Simulation summary

With LDA, we obtain for a sheet of 4H-SnS2 in P63mc (5 layers) a cleavage energy of 0.21 J/m^2.